With DFT (r2SCAN), we obtain for zinc-blende cadmium sulfide a conventional cell volume of 203.7 Å³ and a number of atoms in the cell of 8. With PET-OMat-S (machine-learned potential), we obtain for BeCd2SSe2 (space group Imm2) a conventional cell volume (Z = 2) of 285.1 Å³. Calculations on Sr2MgSn2O7 (space group P-42_1m) with SevenNet-0 (machine-learned potential) yield a conventional cell volume of 413.7 Å³, a number of atoms in the cell of 24 and a volume per atom of 17.24 Å³. With DFT (PBEsol), we obtain for WAlO4 (space group C2/m) a conventional cell volume of 237.8 Å³ and a number of formula units Z of 4. With DFT (PBEsol), we obtain for SnSi5C6 (space group P3m1) a conventional cell volume (Z = 1) of 134.5 Å³. Calculations on PtV2S4Se2 (space group C2/m) with BEEF-vdW yield a conventional cell volume of 362.5 Å³ and a number of atoms in the cell of 18. With PBEsol+D3(BJ), we obtain for Cs3Li2I5 (space group Imm2) (remark: doubtful: it relaxed to a cell whose proportions differ from the given one's by over 8%) a conventional cell volume of 747.2 Å³ and a number of formula units Z of 2. With DFT (r2SCAN), we obtain for KNaSe6At2 (space group R3) a conventional cell volume (hexagonal axes) of 1195 Å³ and a number of atoms in the cell of 30. With r2SCAN+rVV10, we obtain for BaGa2Br5Cl (space group P2_12_12_1) a conventional cell volume (Z = 4) of 1095 Å³ and a volume per atom of 30.41 Å³. Calculations on Sc3Ru2Si (space group P4/mmm) with hybrid DFT (HSE06) yield a conventional cell volume of 99.50 Å³ and a number of formula units Z of 1. Calculations on silica (space group P6_522) with DFT (r2SCAN) yield a conventional cell volume (18 atoms) of 323.6 Å³ and a volume per atom of 17.98 Å³. With DFT (r2SCAN), we obtain for BaMnAsP (space group Imm2) a conventional cell volume (16 atoms) of 390.6 Å³ and a volume per atom of 24.41 Å³. Calculations on Hf5Co (space group Cmmm) with DFT (PBEsol) yield a conventional cell volume (Z = 2) of 228.9 Å³ and a volume per atom of 19.07 Å³. Calculations on Pb11Si (space group P1) with DFT (PBE) yield a conventional cell volume of 369.9 Å³ and a number of formula units Z of 1. With DFT (r2SCAN), we obtain for La3GaN (space group Cmcm) a conventional cell volume (Z = 4) of 518.6 Å³. Calculations on CaSn3GeTe5 (space group Cm) with r2SCAN+rVV10 yield a conventional cell volume of 619.6 Å³ and a number of formula units Z of 2. Calculations on V3Ru3Ga2 (space group R3m) with hybrid DFT (HSE06) yield a conventional cell volume (hexagonal axes, Z = 3) of 317.1 Å³. Calculations on Pd3Cd (space group P6_3/mmc) with DFT (PBEsol) yield a conventional cell volume of 124.1 Å³ and a number of formula units Z of 2. Calculations on OF2 (space group Fm-3m) with rev-vdW-DF2 yield a conventional cell volume (12 atoms) of 119.1 Å³. Calculations on W2Mo (space group C2/m) with PET-OMat-S (machine-learned potential) yield a conventional cell volume (12 atoms) of 192.5 Å³ and a volume per atom of 16.05 Å³. With DFT (r2SCAN), we obtain for WRe3Al4 (space group P4mm) a conventional cell volume (8 atoms) of 115.0 Å³ and a volume per atom of 14.37 Å³. Calculations on Sr2PdHg (space group P2_1/m) with r2SCAN+rVV10 yield a conventional cell volume (Z = 2) of 238.1 Å³. With SevenNet-l3i5+D3(BJ) (machine-learned potential), we obtain for BaSrHf2O6 (space group Pmm2) a conventional cell volume of 142.9 Å³ and a number of formula units Z of 1. Calculations on TiNb2Mo (space group F-43m) with DFT (r2SCAN) yield a conventional cell volume of 270.5 Å³, a number of formula units Z of 4 and a volume per atom of 16.90 Å³.